Computed values

| formula | symmetry | system | functional | result |
|---|---|---|---|---|
| C6H6S6 | P21/c, No. 14 | P = 6 GPa | DFT-r2SCAN | electron effective mass 1.37 m₀ |
| TaNb2 | I4/mmm | - | DFT-r2SCAN | compression modulus 185 GPa |
| LaRu2Ge2 | I4/mmm, No. 139 | - | DFT-r2SCAN | density ρ 8.58 g/cc; energy relative to competing phases -129 meV atom⁻¹; atomisation energy per atom 5.59 eV per atom; DOS at the Fermi level 0.38 per eV per atom |
| LiB2PO6 | C2/c, No. 15 | - | DFT-r2SCAN | electron effective mass 0.60 m₀ |
| Cu2AlCrO4 | P-3m1, No. 164 | at 300 kelvin | r2SCAN+U | median free path of the heat carriers 120 nm; median velocity of the phonons responsible for heat conduction 4.2 km/s; median relaxation time of heat-carrying phonons 23 ps |
| TiIr2 | C2/m | - | DFT-r2SCAN | density ρ 16.46 g/cc; energy relative to competing phases 42 meV atom⁻¹; atomisation energy per atom 7.12 eV per atom; DOS at the Fermi level 0.46 per eV per atom |
| rutile GeO2 | P42/mnm | As on Ge's site next to F on O's site | DFT-r2SCAN | binding energy of the complex (positive = bound) for (As_{Ge}–F_{O})^{2+} formed from As_{Ge}^{1+} + F_{O}^{1+} -0.56 eV; binding energy of the complex (positive = bound) for (As_{Ge}–F_{O})^{0} formed from As_{Ge}^{1-} + F_{O}^{1+} 1.22 eV |
| Zr3TiN | Pm-3m, No. 221 | - | DFT-r2SCAN | zirconium electric field gradient (Vzz) -13.4 ×10²¹ V/m²; asymmetry parameter of the electric field gradient at Zr 0.00; Zr NQCC (absolute value) 57.1 MHz; highest-frequency Zr NQR line 17.1 MHz; titanium electric field gradient (Vzz) 0.00 ×10²¹ V/m²; nitrogen electric field gradient (Vzz) 0.00 ×10²¹ V/m² |